According to r²SCAN+rVV10 shifted to the HSE06 gap, orthorhombic LaCm3O4Br4 in Amm2, no. 38 has a threshold energy for direct absorption of 1 per micrometer of 5.47 eV, a calculated onset–gap separation (E_onset − E_gap) of 0.09 eV, a threshold energy for direct absorption of 10 per micrometer of 5.69 eV, a coefficient of direct absorption for 589 nm light of 0.00 per μm and an ideal solar cell efficiency for a 0.5 μm thick absorber with direct absorption only of 0.0 %.
At the r²SCAN+U shifted to the HSE06 gap level, orthorhombic KNiAsO4·H2O in Pmn21, no. 31 shows a threshold energy for direct absorption of 1 per micrometer of 5.49 eV, a calculated onset–gap separation (E_onset − E_gap) of 0.36 eV, a threshold energy for direct absorption of 10 per micrometer of 6.22 eV, a coefficient of direct absorption for 589 nm light of 0.00 per μm and an ideal solar cell efficiency for a 0.5 μm thick absorber with direct absorption only of 0.0 %.
At the r²SCAN shifted to the HSE06 gap level, In2O(AsO4) in P-1 shows a threshold energy for direct absorption of 1 per micrometer of 3.14 eV, a calculated onset–gap separation (E_onset − E_gap) of 0.29 eV, a threshold energy for direct absorption of 10 per micrometer of 3.18 eV, a coefficient of direct absorption for 589 nm light of 0.00 per μm and an ideal solar cell efficiency for a 0.5 μm thick absorber with direct absorption only of 2.8 %.
At the r²SCAN shifted to the HSE06 gap level, LaBO3 in Ama2 shows a threshold energy for direct absorption of 1 per micrometer of 6.49 eV, a calculated onset–gap separation (E_onset − E_gap) of 0.58 eV, a threshold energy for direct absorption of 10 per micrometer of 6.96 eV, a coefficient of direct absorption for 589 nm light of 0.00 per μm and an ideal solar cell efficiency for a 0.5 μm thick absorber with direct absorption only of 0.0 %.
According to r²SCAN+U shifted to the HSE06 gap, rhombohedral Na3Li3MnCl8 in R-3m, no. 166 has a threshold energy for direct absorption of 1 per micrometer of 6.40 eV, a calculated onset–gap separation (E_onset − E_gap) of 0.79 eV, a threshold energy for direct absorption of 10 per micrometer of 7.31 eV, a coefficient of direct absorption for 589 nm light of 0.00 per μm and an ideal solar cell efficiency for a 0.5 μm thick absorber with direct absorption only of 0.0 %.
At the r²SCAN+rVV10 shifted to the HSE06 gap level, orthorhombic Rb2LiAlP2 in Ibam, no. 72 shows a threshold energy for direct absorption of 1 per micrometer of 2.92 eV, a calculated onset–gap separation (E_onset − E_gap) of 0.30 eV, a threshold energy for direct absorption of 10 per micrometer of 3.14 eV, a coefficient of direct absorption for 589 nm light of 0.00 per μm and an ideal solar cell efficiency for a 0.5 μm thick absorber with direct absorption only of 5.0 %.
According to r²SCAN shifted to the HSE06 gap, triclinic CaHf15O31 in P1, no. 1 has a threshold energy for direct absorption of 1 per micrometer of 5.24 eV, a calculated onset–gap separation (E_onset − E_gap) of 0.33 eV, a threshold energy for direct absorption of 10 per micrometer of 6.45 eV, a coefficient of direct absorption for 589 nm light of 0.00 per μm and an ideal solar cell efficiency for a 0.5 μm thick absorber with direct absorption only of 0.0 %.
According to r²SCAN+rVV10 shifted to the HSE06 gap, C17H8Br2O3 in C2/c has a threshold energy for direct absorption of 1 per micrometer of 3.05 eV, a calculated onset–gap separation (E_onset − E_gap) of 0.13 eV, a threshold energy for direct absorption of 10 per micrometer of 3.15 eV, a coefficient of direct absorption for 589 nm light of 0.00 per μm and an ideal solar cell efficiency for a 0.5 μm thick absorber with direct absorption only of 4.2 %.
At the r²SCAN+rVV10 shifted to the HSE06 gap level, triclinic C4H12N4O7Zn in P-1, no. 2 shows a threshold energy for direct absorption of 1 per micrometer of 5.41 eV, a calculated onset–gap separation (E_onset − E_gap) of 0.20 eV, a threshold energy for direct absorption of 10 per micrometer of 6.49 eV, a coefficient of direct absorption for 589 nm light of 0.00 per μm and an ideal solar cell efficiency for a 0.5 μm thick absorber with direct absorption only of 0.0 %.
According to r²SCAN shifted to the HSE06 gap, K2SnTe3O12 in R-3m has a threshold energy for direct absorption of 1 per micrometer of 3.81 eV, a calculated onset–gap separation (E_onset − E_gap) of 0.94 eV, a threshold energy for direct absorption of 10 per micrometer of 4.68 eV, a coefficient of direct absorption for 589 nm light of 0.00 per μm and an ideal solar cell efficiency for a 0.5 μm thick absorber with direct absorption only of 0.4 %.
At the r²SCAN shifted to the HSE06 gap level, Na3Sc2IrO6 in C2/m shows a threshold energy for direct absorption of 1 per micrometer of 4.32 eV, a calculated onset–gap separation (E_onset − E_gap) of 0.17 eV, a threshold energy for direct absorption of 10 per micrometer of 4.44 eV, a coefficient of direct absorption for 589 nm light of 0.00 per μm and an ideal solar cell efficiency for a 0.5 μm thick absorber with direct absorption only of 0.0 %.
According to r²SCAN shifted to the HSE06 gap, AlNbO4 in C2/m has a threshold energy for direct absorption of 1 per micrometer of 5.01 eV, a calculated onset–gap separation (E_onset − E_gap) of 0.49 eV, a threshold energy for direct absorption of 10 per micrometer of 5.64 eV, a coefficient of direct absorption for 589 nm light of 0.00 per μm and an ideal solar cell efficiency for a 0.5 μm thick absorber with direct absorption only of 0.0 %.
According to r²SCAN+rVV10 shifted to the HSE06 gap, NaCd2Cl5 in Cmcm has a threshold energy for direct absorption of 1 per micrometer of 4.91 eV, a calculated onset–gap separation (E_onset − E_gap) of 0.80 eV, a threshold energy for direct absorption of 10 per micrometer of 5.38 eV, a coefficient of direct absorption for 589 nm light of 0.00 per μm and an ideal solar cell efficiency for a 0.5 μm thick absorber with direct absorption only of 0.0 %.
According to r²SCAN shifted to the HSE06 gap, monoclinic CaB2O2(OH)4 in C2/c, no. 15 has a threshold energy for direct absorption of 1 per micrometer of 8.03 eV, a calculated onset–gap separation (E_onset − E_gap) of 0.43 eV, a threshold energy for direct absorption of 10 per micrometer of 8.66 eV, a coefficient of direct absorption for 589 nm light of 0.00 per μm and an ideal solar cell efficiency for a 0.5 μm thick absorber with direct absorption only of 0.0 %.
According to r²SCAN shifted to the HSE06 gap, Pr2MoTe4O14 in P-1 (remark: 4f levels left out) has a threshold energy for direct absorption of 1 per micrometer of 4.76 eV, a calculated onset–gap separation (E_onset − E_gap) of 0.33 eV, a threshold energy for direct absorption of 10 per micrometer of 5.04 eV, a coefficient of direct absorption for 589 nm light of 0.00 per μm and an ideal solar cell efficiency for a 0.5 μm thick absorber with direct absorption only of 0.0 %.
According to r²SCAN+U shifted to the HSE06 gap, ZnMnSnF6 in P-31c has a threshold energy for direct absorption of 1 per micrometer of 4.83 eV, a calculated onset–gap separation (E_onset − E_gap) of 0.72 eV, a threshold energy for direct absorption of 10 per micrometer of 5.13 eV, a coefficient of direct absorption for 589 nm light of 0.00 per μm and an ideal solar cell efficiency for a 0.5 μm thick absorber with direct absorption only of 0.0 %.